Computed values

r2SCAN run on Hf5IrZn4 (space group P4/mmm) finished: mean interband ε2 from 800 to 2500 nm = 30
r2SCAN run on Ba3Ni7B2 (space group R-3m) finished: mean interband ε2 from 800 to 2500 nm = 31
r2SCAN run on PtCu2Zn (space group P4/mmm) finished: mean interband ε2 from 800 to 2500 nm = 27
r2SCAN run on CaAuSi (space group Imm2) finished: mean interband ε2 from 800 to 2500 nm = 15
r2SCAN run on Ta4NiSi (space group I422) finished: mean interband ε2 from 800 to 2500 nm = 46
r²SCAN+rVV10 run on SrScBi2 (space group R-3m) finished: mean interband ε2 from 800 to 2500 nm = 14
r2SCAN run on La2NiPdSb2 (space group P-6m2) finished: mean interband ε2 from 800 to 2500 nm = 16
r2SCAN run on Sc3ZrZn4 (space group P4/mmm) finished: mean interband ε2 from 800 to 2500 nm = 18
r2SCAN run on La3NiGa8Al2 (space group Pmmm) finished: mean interband ε2 from 800 to 2500 nm = 30
r²SCAN+rVV10 run on BaPtBi (space group C2/m) finished: mean interband ε2 from 800 to 2500 nm = 13
r²SCAN+rVV10 run on Y4Bi2AsSe (space group P2/m) finished: mean interband ε2 from 800 to 2500 nm = 3.9
r2SCAN run on TaRh4In3 (space group P4/mmm) finished: mean interband ε2 from 800 to 2500 nm = 33
r2SCAN run on Ta2Ru3Ga (space group P4/mmm) finished: mean interband ε2 from 800 to 2500 nm = 21
r2SCAN run on Pd8Ga2Al (space group C2/m) finished: mean interband ε2 from 800 to 2500 nm = 35
r2SCAN run on Zr3Pd4Ge2Si2 (space group Immm) finished: mean interband ε2 from 800 to 2500 nm = 33
r2SCAN run on Cu5Au6In (space group P2/m) finished: mean interband ε2 from 800 to 2500 nm = 20
r2SCAN run on CaRuIr2Ga4 (space group R-3m) finished: mean interband ε2 from 800 to 2500 nm = 21
r2SCAN run on Ca2Pd6As3 (space group P-62m) finished: mean interband ε2 from 800 to 2500 nm = 31
r2SCAN run on BaRu2Ge2 (space group Fddd) finished: mean interband ε2 from 800 to 2500 nm = 24
r2SCAN run on CaAuZnSi2 (space group I-4m2) finished: mean interband ε2 from 800 to 2500 nm = 12
r2SCAN run on Mg3Au8 (space group C2/m) finished: mean interband ε2 from 800 to 2500 nm = 40
r²SCAN+rVV10 run on Ba2PdCuSb2 (space group P-6m2) finished: mean interband ε2 from 800 to 2500 nm = 9.2
r2SCAN run on MgNiAs (space group P4/nmm) finished: mean interband ε2 from 800 to 2500 nm = 18
r2SCAN run on Ti6RhAu (space group Pm-3) finished: mean interband ε2 from 800 to 2500 nm = 57
r2SCAN run on Y2Nb2GeSi (space group P4mm) finished: mean interband ε2 from 800 to 2500 nm = 18
r2SCAN run on Ca2Au6Al3 (space group R-3c) finished: mean interband ε2 from 800 to 2500 nm = 46
r²SCAN+rVV10 run on SbP2 (space group C2/m) finished: mean interband ε2 from 800 to 2500 nm = 23
r2SCAN run on ScZrIr (space group Pnma) finished: mean interband ε2 from 800 to 2500 nm = 26
r2SCAN run on LaRhAu2 (space group C2/c) finished: mean interband ε2 from 800 to 2500 nm = 29
r2SCAN run on TiNi3 (space group P63/mmc) finished: mean interband ε2 from 800 to 2500 nm = 41
r2SCAN run on LaHfZrN3 (space group P21/m) finished: mean interband ε2 from 800 to 2500 nm = 22
r2SCAN run on Cu2Au5Ga (space group I4/mmm) finished: mean interband ε2 from 800 to 2500 nm = 40